formula	symmetry	case	theory	remark	result
SnSbBS4	P21	-	r²SCAN+rVV10 and r²SCAN	-	strongest infrared line 857 cm-1; strongest infrared line's intensity 931 km/mol; total infrared intensity 3127 km/mol; highest polar longitudinal frequency 915 cm-1
AuPd7P2	I4/mmm, no. 139	-	r²SCAN	-	resistivity times mean free path along worst axis 15.4 ×10⁻¹⁶ Ω m²
MoTiSi2C4	P3m1, no. 156	-	PBEsol	-	elastic constant C33 356.1 GPa; elastic constant C44 56.62 GPa; Poisson's ratio (Hill average) 0.325; longitudinal speed of sound in a polycrystal 8.386 km/s; transverse speed of sound in a polycrystal 4.273 km/s; elastic Debye temperature 630.5 K
Fr2NaCrH6	P-3m1	-	r²SCAN	-	sizes of spin moments (with spin-orbit coupling, Cr) 2.17 μB
AlCu2Ba6	Immm, no. 71	-	r²SCAN	-	magnetisation 0.003 T; spin polarisation at Fermi level -15 %
AlAs3S5Cl4	P21/m, no. 11	-	r²SCAN+rVV10	-	band centre from the valence band top (filled shells, Cl 3p) -2.44 eV
GaIn4As2Sb3	I-4m2	+1% uniaxial strain along [100]	PBEsol	-	theoretical band gap 0.00 eV
Pd6NiSb2	R-3m, no. 166	-	r²SCAN	elastically unstable	elastic constant (C11) 206 GPa; elastic constant (C12) 151 GPa; elastic constant (C13) 108 GPa; elastic constant (C33) 214 GPa; elastic constant (C44) 19.5 GPa; elastic constant (C14) 27.7 GPa
α-SrSiO3	C2/c	O vacancy, site 8f at 0.22 0.41 0.38	r²SCAN with HSE06 band edges	further charges may be stable	transition level above valence band (+2/+1) 1.52 eV; transition level below conduction band (+2/+1) 4.90 eV; transition level above valence band (+1/0) 2.94 eV; transition level below conduction band (+1/0) 3.48 eV
Pt3CoFe2	Cmmm, no. 65	at 5 GPa	PET-OMat-S (machine-learned potential)	-	volume 12.8 Å³ per atom
Mn2CaI6	P-31m, no. 162	-	r²SCAN+U+rVV10	-	mean spins with what they induce (Mn) 5 μB
AgTaP4O13	P212121, no. 19	-	r²SCAN	-	strongest infrared line 935 cm-1; strongest infrared line's intensity 2997 km/mol; total infrared intensity 20797 km/mol; highest polar longitudinal frequency 1336 cm-1